Crystal & Symmetry & Method & Result \\
\hline
ordered Mg$_{0.25}$Cd$_{0.75}$O & P$\bar{4}$3m, No. 215 & DFT-r2SCAN & lowest zone-center optical phonon frequency (negative if imaginary) 80.32 cm-1; average linear thermal expansion coefficient at 300 K 2.125 ppm/°C; Grüneisen parameter at 300 K 0.320; constant-pressure heat capacity at 300 K 40.88 J/(mol K); entropy at 298.15 K 50.68 J/(mol K) \\
LiIrB & Fddd, No. 70 & DFT-r2SCAN & formation energy relative to the convex hull 0.0 meV per atom; cohesive energy 5.54 eV/atom; total density of states (TDOS) at E$_{F}$ 0.09 per eV per atom; bare linear specific-heat coefficient γ$_{b}$ 0.63 mJ/(mol K²); density 9.49 g cm⁻³; heat of formation with spin-orbit effects included -0.559 eV/atom \\
Y$_{2}$Pd$_{4}$InSn & P$\bar{3}$m1, No. 164 & DFT-r2SCAN & formation energy relative to the convex hull 1 meV per atom; cohesive energy 4.68 eV/atom; total density of states (TDOS) at E$_{F}$ 0.56 per eV per atom; bare linear specific-heat coefficient γ$_{b}$ 10.56 mJ/(mol K²); density 8.62 g cm⁻³; heat of formation with spin-orbit effects included -0.890 eV/atom \\
BaY3Ru & Pmma & DFT-r2SCAN & formation energy relative to the convex hull 54 meV per atom; cohesive energy 4.32 eV/atom; total density of states (TDOS) at E$_{F}$ 0.76 per eV per atom; bare linear specific-heat coefficient γ$_{b}$ 9.00 mJ/(mol K²); density 4.96 g cm⁻³ \\
PdGeTe & Pca2$_{1}$, No. 29 & DFT-r2SCAN & formation energy relative to the convex hull 25 meV per atom; cohesive energy 3.72 eV/atom; total density of states (TDOS) at E$_{F}$ 0.14 per eV per atom; bare linear specific-heat coefficient γ$_{b}$ 0.99 mJ/(mol K²); density 8.02 g cm⁻³; heat of formation with spin-orbit effects included -0.304 eV/atom \\
Ca$_{2}$MgMoO$_{6}$ & P2$_{1}$/c, No. 14 & first-order quasi-harmonic phonons in HSE06 (with r²SCAN's k-mesh correction) & α$_{L}$ (directional avg., 300 K, HSE06) 10.5 ppm/°C; linear expansion coefficient α averaged over 300–1000 K with the HSE06 hybrid functional 12.1 ppm/°C; average Grüneisen parameter at 300 K (HSE06) 1.61; HSE06 thermal pressure coefficient at 300 K 4.47 MPa/K; B$_{Reuss}$ at 300 K from HSE06 139.0 GPa; HSE06 isobaric heat capacity at 300 K 196 J/(mol K) \\
AcB$_{12}$H$_{12}$ & P31c, No. 159 & DFT-r2SCAN & formation energy relative to the convex hull 0.0 meV per atom; cohesive energy 4.53 eV/atom; total density of states (TDOS) at E$_{F}$ 0.18 per eV per atom; bare linear specific-heat coefficient γ$_{b}$ 10.5 mJ/(mol K²); density 2.45 g cm⁻³; heat of formation with spin-orbit effects included -0.295 eV/atom \\
Ca2AlTiO6 & C2/m & DFT-r2SCAN & formation energy relative to the convex hull 81 meV per atom; cohesive energy 6.09 eV/atom; total density of states (TDOS) at E$_{F}$ 0.38 per eV per atom; bare linear specific-heat coefficient γ$_{b}$ 8.9 mJ/(mol K²); density 3.87 g cm⁻³ \\
Ac$_{4}$Bi$_{2}$MgO$_{4}$ & I4/mmm, No. 139 & r²SCAN, harmonic & high-to-low edge ratio of the lowest-lying vibrational band gap at the r2SCAN level (1 if no gap opens) 1; zero-point energy E$_{ZP}$ from r2SCAN phonons 35.1 meV per atom; vibrational entropy S$_{vib}$ at 298 K (r2SCAN) 388 J/(mol K) \\
CaNi$_{2}$Ga$_{2}$B & P4/mmm, No. 123 & DFT-r2SCAN & formation energy relative to the convex hull 88 meV per atom; cohesive energy 4.28 eV/atom; total density of states (TDOS) at E$_{F}$ 0.34 per eV per atom; bare linear specific-heat coefficient γ$_{b}$ 4.86 mJ/(mol K²); density 5.91 g cm⁻³ \\
SrBiPtO$_{6}$ & P312, No. 149 & DFT-r2SCAN & formation energy relative to the convex hull 53 meV per atom; cohesive energy 4.30 eV/atom; total density of states (TDOS) at E$_{F}$ 0.43 per eV per atom; bare linear specific-heat coefficient γ$_{b}$ 9.18 mJ/(mol K²); density 7.20 g cm⁻³; heat of formation with spin-orbit effects included -1.290 eV/atom \\
LaYIr$_{2}$P$_{2}$O$_{2}$ & P4mm, No. 99 & DFT-r2SCAN & formation energy relative to the convex hull 30 meV per atom; cohesive energy 6.51 eV/atom; total density of states (TDOS) at E$_{F}$ 0.24 per eV per atom; bare linear specific-heat coefficient γ$_{b}$ 4.56 mJ/(mol K²); density 8.90 g cm⁻³; heat of formation with spin-orbit effects included -2.155 eV/atom \\